First-principles data

With r2SCAN with HSE06 band edges, we obtain for O on P's site in chalcopyrite Ga2AsP (I-42d) (in the growth that favours it most) an energy of formation for net charge +1 with the electron chemical potential at the VBM of 1.30 eV, an energy of formation for net charge 0 with the electron chemical potential at the VBM of 2.37 eV and an energy of formation for net charge -1 with the electron chemical potential at the VBM of 3.80 eV.

With r2SCAN with HSE06 band edges, we obtain for O substituting for F in Ca2NF (No. 227) (in the growth that favours it most) (remark: further charges may be stable) an energy of formation for net charge -1 with the electron chemical potential at the VBM of 1.56 eV.

With r2SCAN+rVV10 with HSE06 band edges, we obtain for Se substituting for Te in Al2Te5 (No. 12) (site 4i at 0.18 0 0.61, in the growth that favours it most) an energy of formation for net charge +2 with the electron chemical potential at the VBM of 0.67 eV and an energy of formation for net charge 0 with the electron chemical potential at the VBM of 0.13 eV.

With r2SCAN with HSE06 band edges, we obtain for W substituting for Sb in enargite-type Cu3SbS4 (in the growth that favours it most) (remark: further charges may be stable) an energy of formation for net charge -1 with the electron chemical potential at the VBM of 1.56 eV.

Calculations on an O vacancy in 2H-CuInO2 (No. 194) (in the growth that favours it most) with r2SCAN with HSE06 band edges (remark: further charges may be stable) yield an energy of formation for net charge 0 with the electron chemical potential at the VBM of 2.51 eV.

With r2SCAN with HSE06 band edges, we obtain for Li substituting for Ca in β-CaSiO3 (No. 2) (site 2i at 0.03 0.25 0.01, in the growth that favours it most) (remark: further charges may be stable) an energy of formation for net charge 0 with the electron chemical potential at the VBM of 1.70 eV and an energy of formation for net charge -1 with the electron chemical potential at the VBM of 3.72 eV.

Calculations on vanadium substituting for Cu in Cu2Al2TeS3 (No. 5) (in the growth that favours it most) with r2SCAN with HSE06 band edges yield an energy of formation for net charge +2 with the electron chemical potential at the VBM of -0.11 eV, an energy of formation for net charge +1 with the electron chemical potential at the VBM of 0.11 eV, an energy of formation for net charge 0 with the electron chemical potential at the VBM of 1.79 eV, an energy of formation for net charge -1 with the electron chemical potential at the VBM of 3.94 eV and an energy of formation for net charge -2 with the electron chemical potential at the VBM of 6.71 eV.

With r2SCAN with HSE06 band edges, we obtain for an O vacancy in CaB4O7 (No. 31) (site 2a at 0 0.78 0.6, in the growth that favours it most) an energy of formation for net charge -4 with the electron chemical potential at the VBM of 32.24 eV.

With r2SCAN with HSE06 band edges, we obtain for F substituting for O in inverse spinel MgGa2O4 (No. 91) (site 8d at 0.01 0.26 0.75, in the growth that favours it most) (remark: further charges may be stable) an energy of formation for net charge +1 with the electron chemical potential at the VBM of -2.69 eV.

With r2SCAN with HSE06 band edges, we obtain for Li on Zn's site in CuZnGaSe3 (Cm) (in the growth that favours it most) an energy of formation for net charge 0 with the electron chemical potential at the VBM of 0.52 eV and an energy of formation for net charge -1 with the electron chemical potential at the VBM of 0.56 eV.

Calculations on Ca vacancy in Ca2Sb2O7 (Imma) (site 4c at 0.25 0.25 0.25, in the growth that favours it most) with r2SCAN with HSE06 band edges yield an energy of formation for net charge +3 with the electron chemical potential at the VBM of 1.39 eV, an energy of formation for net charge -1 with the electron chemical potential at the VBM of 5.01 eV and an energy of formation for net charge -2 with the electron chemical potential at the VBM of 6.72 eV.

With r2SCAN+rVV10 with HSE06 band edges, we obtain for interstitial H in Cd2ZnTe2Se (Cmc21) (in the growth that favours it most) an energy of formation for net charge +1 with the electron chemical potential at the VBM of 1.09 eV and an energy of formation for net charge -1 with the electron chemical potential at the VBM of 3.14 eV.

Calculations on a N vacancy in Ca3Ga2N4 (No. 15) (site 8f at 0.12 0.33 0.02, in the growth that favours it most) with r2SCAN with HSE06 band edges (remark: further charges may be stable) yield an energy of formation for net charge +3 with the electron chemical potential at the VBM of -1.03 eV, an energy of formation for net charge +2 with the electron chemical potential at the VBM of -0.85 eV, an energy of formation for net charge +1 with the electron chemical potential at the VBM of -0.35 eV, an energy of formation for net charge 0 with the electron chemical potential at the VBM of 2.26 eV, an energy of formation for net charge -1 with the electron chemical potential at the VBM of 4.65 eV and an energy of formation for net charge -2 with the electron chemical potential at the VBM of 7.86 eV.

Calculations on Mg substituting for In in InGa7O12 (No. 2) (in the growth that favours it most) with r2SCAN with HSE06 band edges (remark: further charges may be stable) yield an energy of formation for net charge -1 with the electron chemical potential at the VBM of 2.92 eV.

With r2SCAN with HSE06 band edges, we obtain for a H interstitial defect in La3MgAlS7 (No. 173) (in the growth that favours it most) (remark: further charges may be stable) an energy of formation for net charge +1 with the electron chemical potential at the VBM of -0.15 eV and an energy of formation for net charge -1 with the electron chemical potential at the VBM of 3.70 eV.

Calculations on Sb substituting for Te in Cs2Te2 (No. 55) (in the growth that favours it most) with r2SCAN+rVV10 with HSE06 band edges yield an energy of formation for net charge +1 with the electron chemical potential at the VBM of 0.84 eV, an energy of formation for net charge 0 with the electron chemical potential at the VBM of 0.89 eV and an energy of formation for net charge -1 with the electron chemical potential at the VBM of 1.79 eV.

With r2SCAN with HSE06 band edges, we obtain for Cr substituting for Al in Al4GeO8 (No. 12) (site 4i at 0.46 0 0.29, in the growth that favours it most) an energy of formation for net charge +3 with the electron chemical potential at the VBM of -1.71 eV, an energy of formation for net charge +2 with the electron chemical potential at the VBM of -1.65 eV, an energy of formation for net charge +1 with the electron chemical potential at the VBM of -0.88 eV, an energy of formation for net charge 0 with the electron chemical potential at the VBM of 1.94 eV, an energy of formation for net charge -1 with the electron chemical potential at the VBM of 6.54 eV and an energy of formation for net charge -2 with the electron chemical potential at the VBM of 12.89 eV.

With r2SCAN+rVV10 with HSE06 band edges, we obtain for I substituting for Te in Cd3BeTe4 (No. 121) (in the growth that favours it most) an energy of formation for net charge +1 with the electron chemical potential at the VBM of -0.49 eV and an energy of formation for net charge -1 with the electron chemical potential at the VBM of 3.40 eV.

Calculations on a Si interstitial in SrMgSi (No. 62) (in the growth that favours it most) with r2SCAN with HSE06 band edges (remark: further charges may be stable) yield an energy of formation for net charge +2 with the electron chemical potential at the VBM of 2.25 eV, an energy of formation for net charge +1 with the electron chemical potential at the VBM of 2.49 eV and an energy of formation for net charge 0 with the electron chemical potential at the VBM of 2.46 eV.

With r2SCAN with HSE06 band edges, we obtain for an O interstitial in LuBiO3 (No. 62) (in the growth that favours it most) (remark: further charges may be stable) an energy of formation for net charge 0 with the electron chemical potential at the VBM of 2.14 eV and an energy of formation for net charge -2 with the electron chemical potential at the VBM of 4.01 eV.

With r2SCAN with HSE06 band edges, we obtain for a Se interstitial in Cu6SnWSe8 (No. 216) (in the growth that favours it most) (remark: further charges may be stable) an energy of formation for net charge 0 with the electron chemical potential at the VBM of 2.11 eV and an energy of formation for net charge -1 with the electron chemical potential at the VBM of 3.65 eV.

Calculations on a Cu-on-Y antisite defect in YCuTe2 (No. 156) (in the growth that favours it most) with r2SCAN+rVV10 with HSE06 band edges (remark: further charges may be stable) yield an energy of formation for net charge 0 with the electron chemical potential at the VBM of 1.37 eV, an energy of formation for net charge -1 with the electron chemical potential at the VBM of 1.39 eV and an energy of formation for net charge -2 with the electron chemical potential at the VBM of 1.47 eV.

Calculations on Se substituting for I in BiI3 (No. 162) (in equilibrium with the phases into which the crystal would decompose) with r2SCAN+rVV10 with HSE06 band edges yield an energy of formation for net charge +1 with the electron chemical potential at the VBM of 0.63 eV, an energy of formation for net charge 0 with the electron chemical potential at the VBM of 1.15 eV and an energy of formation for net charge -1 with the electron chemical potential at the VBM of 2.26 eV.

Calculations on a S-on-Ge antisite defect in GeSiS3 (No. 14) (in the growth that favours it most) with r2SCAN+rVV10 with HSE06 band edges (remark: further charges may be stable) yield an energy of formation for net charge +2 with the electron chemical potential at the VBM of 1.66 eV, an energy of formation for net charge +1 with the electron chemical potential at the VBM of 1.84 eV, an energy of formation for net charge 0 with the electron chemical potential at the VBM of 1.86 eV, an energy of formation for net charge -1 with the electron chemical potential at the VBM of 3.65 eV, an energy of formation for net charge -2 with the electron chemical potential at the VBM of 5.17 eV and an energy of formation for net charge -3 with the electron chemical potential at the VBM of 7.02 eV.

With r2SCAN+rVV10 with HSE06 band edges, we obtain for interstitial Cu in CuAlTe2 (I-42d) (in the growth that favours it most) an energy of formation for net charge +1 with the electron chemical potential at the VBM of 0.58 eV, an energy of formation for net charge 0 with the electron chemical potential at the VBM of 1.92 eV, an energy of formation for net charge -1 with the electron chemical potential at the VBM of 3.38 eV, an energy of formation for net charge -2 with the electron chemical potential at the VBM of 6.21 eV and an energy of formation for net charge -3 with the electron chemical potential at the VBM of 8.71 eV.

Calculations on As substituting for Si in C40 CrSi2 (in the growth that favours it most) with r2SCAN with HSE06 band edges yield an energy of formation for net charge +1 with the electron chemical potential at the VBM of 1.11 eV and an energy of formation for net charge 0 with the electron chemical potential at the VBM of 2.13 eV.

With r2SCAN+rVV10 with HSE06 band edges, we obtain for N substituting for S in ScPSe3S (No. 2) (in the growth that favours it most) (remark: further charges may be stable) an energy of formation for net charge +1 with the electron chemical potential at the VBM of 1.79 eV and an energy of formation for net charge -1 with the electron chemical potential at the VBM of 2.67 eV.

With r2SCAN+rVV10 with HSE06 band edges, we obtain for an In-on-Ba antisite defect in Ba3InSe4Br (No. 140) (site 8h at 0.15 0.65 0, in the growth that favours it most) (remark: further charges may be stable) an energy of formation for net charge +1 with the electron chemical potential at the VBM of 0.10 eV and an energy of formation for net charge -1 with the electron chemical potential at the VBM of 2.05 eV.

Calculations on a Si vacancy in Ca4SiN4 (No. 14) (in the growth that favours it most) with r2SCAN with HSE06 band edges yield an energy of formation for net charge -3 with the electron chemical potential at the VBM of 11.02 eV and an energy of formation for net charge -4 with the electron chemical potential at the VBM of 13.39 eV.

Calculations on a H interstitial defect in Nb2O2(Se2O5)(SeO3)2 (No. 7) (in the growth that favours it most) with r2SCAN with HSE06 band edges yield an energy of formation for net charge +1 with the electron chemical potential at the VBM of -1.47 eV and an energy of formation for net charge -1 with the electron chemical potential at the VBM of 4.25 eV.

Calculations on interstitial H in AgMg2GaTe4 (I-42m) (in the growth that favours it most) with r2SCAN+rVV10 with HSE06 band edges yield an energy of formation for net charge +1 with the electron chemical potential at the VBM of 0.81 eV and an energy of formation for net charge -1 with the electron chemical potential at the VBM of 2.95 eV.

With r2SCAN+rVV10 with HSE06 band edges, we obtain for Co substituting for Sn in Sn3TeSe8 (No. 166) (in the growth that favours it most) an energy of formation for net charge +1 with the electron chemical potential at the VBM of 0.89 eV, an energy of formation for net charge 0 with the electron chemical potential at the VBM of 0.54 eV and an energy of formation for net charge -1 with the electron chemical potential at the VBM of 0.72 eV.